First-principles data

GGA-PBEsol gives orthorhombic VCrAlB2 (Cmcm) an electrical resistivity due to phonon scattering at room temperature along the least resistive direction of 15.77 uOhm cm, a ratio of the resistivity along the least conductive direction to that along the most conductive of 5.24, a ρph(77 K) from Ziman's resistivity formula of 1.46 uOhm cm, a temperature coefficient of resistivity (TCR) due to electron-phonon scattering at room temperature of 0.463 % per K, a τ_Drude(300 K) of 15.5 fs and a DFT-PBEsol intraband plasma frequency of 3.42 eV.